Simulation summary

Calculations on a scandium dopant on a magnesium site in Al₂Mg₃O₁₂Si₃ garnet with r²SCAN with HSE06 band edges yield a (+1/0) donor level above the valence band of 5.93 eV and a (+1/0) donor level below the conduction band of 1.12 eV.

With r²SCAN+rVV10 with HSE06 band edges, we obtain for Te vacancy in Cd4Te3S (Pmm2) (site 1c at 0.5 0 0.27) (remark: further charges may be stable) a (+2/0) transition level above the valence band of 0.80 eV and a (+2/0) transition level below the conduction band of 0.55 eV.

With r²SCAN with HSE06 band edges, we obtain for a chromium dopant on a copper site in BCu₂GaS₄ (#82) (site 2a at 0 0 0) a (+2/+1) double donor level above the valence band of 0.24 eV, a (+2/+1) double donor level below the conduction band of 2.84 eV, a (+1/0) donor level above the valence band of 1.02 eV, a (+1/0) donor level below the conduction band of 2.06 eV, a (0/-1) acceptor level above the valence band of 2.38 eV and a (0/-1) acceptor level below the conduction band of 0.69 eV.

Calculations on an arsenic dopant on a tellurium site in hexagonal GaTe with DD-RSH-CAM yield a (0/-1) acceptor level above the valence band of 0.04 eV and a (0/-1) acceptor level below the conduction band of 1.07 eV.

Calculations on the germanium self-interstitial in trigonal F₆GeK₂ with HSE06 yield a (+2/0) transition level above the valence band of 5.02 eV and a (+2/0) transition level below the conduction band of 3.72 eV.

Calculations on C on Sn's site in Ba2Sn (Pnma) with HSE06 yield a (+2/+1) double donor level above the valence band of 0.05 eV, a (+2/+1) double donor level below the conduction band of 0.32 eV, a (+1/0) donor level above the valence band of 0.06 eV and a (+1/0) donor level below the conduction band of 0.30 eV.

With r²SCAN+rVV10 with HSE06 band edges, we obtain for an iodine dopant on a tellurium site in BeCd₃Te₄ (#215) a (+1/-1) transition level above the valence band of 1.91 eV and a (+1/-1) transition level below the conduction band of 0.19 eV.

With r²SCAN with HSE06 band edges, we obtain for interstitial F in CaSnF6 (R-3) a (+1/0) donor level above the valence band of 1.28 eV, a (+1/0) donor level below the conduction band of 6.87 eV, a (0/-1) acceptor level above the valence band of 2.97 eV and a (0/-1) acceptor level below the conduction band of 5.18 eV.

Calculations on an oxygen–aluminum divacancy (V_O–V_Al) in rhombohedral perovskite AlLaO₃ with r2SCAN (remark: the host may rearrange around v_Al–v_O(+1); a level of v_Al–v_O may be missing) yield a (+1/-1) transition level above the valence band of 0.21 eV.

Calculations on N on Te's site in 2H-WTe2 (P63/mmc) with r²SCAN+rVV10 with HSE06 band edges yield a (0/-1) acceptor level above the valence band of 0.47 eV and a (0/-1) acceptor level below the conduction band of 0.77 eV.

With DD-RSH-CAM, we obtain for the oxygen self-interstitial in wollastonite (CaO₃Si) (#2) a (+2/+1) double donor level above the valence band of 1.93 eV, a (+2/+1) double donor level below the conduction band of 7.13 eV, a (+1/0) donor level above the valence band of 2.88 eV, a (+1/0) donor level below the conduction band of 6.18 eV, a (0/-2) transition level above the valence band of 5.07 eV and a (0/-2) transition level below the conduction band of 3.98 eV.

With HSE06, we obtain for In on Cd's site in zinc-blende CdS (F-43m) (remark: further charges may be stable) a (+1/0) donor level above the valence band of 2.08 eV and a (+1/0) donor level below the conduction band of 0.03 eV. Experimentally, CdS (P63mc) has a defect level below the conduction band of 33.8 meV (for In, donor, Cd site) and a defect level below the conduction band of 33.8 meV (for In, donor).